crystal  space group  system  functional  result
AcOsAl4Si2  P4/mmm  -  r²SCAN  Ac 6d PDOS per atom integrated over occupied states 2.3; E_F-referenced center of mass of the occupied Ac 6d partial DOS -3.58 eV; Ac 5f PDOS per atom integrated over occupied states 0.6; E_F-referenced center of mass of the occupied Ac 5f partial DOS -3.19 eV; Os 5d PDOS per atom integrated over occupied states 7.5; E_F-referenced center of mass of the occupied Os 5d partial DOS -2.55 eV
Nb4InAlC2  P-6m2  -  r²SCAN  plasma frequency along the a axis 5.0 eV; ħω_p,c 2.4 eV
Li2Ni(CO3)2·4H2O  P21/c  -  r2SCAN+U+rVV10  spontaneous magnetization 0.13 T
MoB2(10-11) (R-3m)/ScSb(100) (Fm-3m) junction  -  -  r2SCAN+rVV10  ideal work of separation (W_sep) 2.52 J m-2; smallest cross-interface atomic separation 2.36 angstrom; Φ(film) − Φ(substrate) 0.11 eV
Zr3Co2Cu3  P-62m  -  r²SCAN  ΔH_f -0.1 eV/atom
Zr3CoGe2  Pnma  -  HSEsol  average DOS within approximately ±0.4 eV of the Fermi level 0.470 states/eV per atom
Sr3Cr(BO3)3  R-3  -  r2SCAN+U  T_CW 6.2 K
P3121 GeO2(10-11) on P213 RuSi(100)  -  -  r2SCAN+rVV10  smallest cross-interface atomic separation 1.69 angstrom
ordered Hf0.6Zr0.4  Cmcm  -  r²SCAN  modulus of elasticity in shear 53.4 GPa; Young's modulus of elasticity 137 GPa; Poisson ratio (ν) 0.28; crystallographic density D_x 10.5 g/cm^3; K 104 GPa; elastic anisotropy index Aᵁ 0.03
CsInAl2Cl8  R-3  -  r2SCAN+rVV10  E above hull 10 meV/atom; cohesive energy E_c 3.65 eV/atom; crystallographic density D_x 2.70 g/cm^3
Fr3CoCl5  I4/mcm  -  r2SCAN+U+rVV10  local magnetic moment on Co 2.57 Bohr magnetons
CuHg2AlS4  I-4  electrons  HSE06 + SOC  thermopower S with 1e+18 carriers/cm³ at 300 K -264 μV/K; thermopower S with 1e+19 carriers/cm³ at 300 K -101 μV/K; thermopower S with 1e+20 carriers/cm³ at 300 K -28 μV/K